GGA-PBE run on Y2Hf3Os2Ir3 in #123 finished: volume of the unit cell (10 atoms) = 185.7 Å³, volume per atom = 18.57 Å³
r2SCAN+D3(BJ) run on ScO2 in #12 finished: volume of the unit cell (Z = 4) = 125.3 Å³, volume per atom = 10.44 Å³
r²SCAN run on InGaTe in P3m1 finished: volume of the unit cell = 82.59 Å³, number of formula units Z = 1
GGA-PBEsol run on MgMn2Al5 in #139 finished: volume of the unit cell = 240.0 Å³, number of atoms in the cell = 16, volume per atom = 15.00 Å³
rVV10 run on AsCl2Br in #1 (remark: doubtful: it relaxed to a cell whose proportions differ from the given one's by over 8%) finished: volume of the unit cell (Z = 1) = 121.6 Å³
r2SCAN+rVV10 run on K4NaAs2 in R-3m finished: volume of the unit cell (hexagonal axes, 42 atoms) = 1380 Å³
revTPSS run on K2Mn(SO4)2·2H2O in #2 finished: volume of the unit cell = 468.9 Å³, number of formula units Z = 2
r²SCAN run on BaTl2S4 in Cccm finished: volume of the unit cell (Z = 4) = 821.4 Å³, volume per atom = 29.33 Å³
r2SCAN+rVV10 run on HgP in R-3m finished: volume of the unit cell (hexagonal axes) = 276.4 Å³, number of formula units Z = 6
GGA-PBEsol run on HfNbO4 in P-4m2 finished: volume of the unit cell (Z = 1) = 63.42 Å³, volume per atom = 10.57 Å³
r2SCAN+rVV10 run on FeTe4 in #12 finished: volume of the unit cell (Z = 2) = 280.8 Å³
r²SCAN run on CSi7 in I-42m finished: volume of the unit cell = 274.1 Å³, number of atoms in the cell = 16, volume per atom = 17.13 Å³
MACE-MPA-0 (machine-learned potential) run on hcp Co in P63/mmc finished: volume of the unit cell = 21.73 Å³, number of atoms in the cell = 2
MACE-MPA-0 (machine-learned potential) run on CaSn2Ge2O9 in #5 finished: volume of the unit cell = 392.6 Å³, number of formula units Z = 2
r²SCAN run on K6Na14ZnTl18 in #200 finished: volume of the unit cell = 1183 Å³, number of formula units Z = 1
GGA-PBEsol run on TiPt2Cu in #123 finished: volume of the unit cell (Z = 1) = 56.94 Å³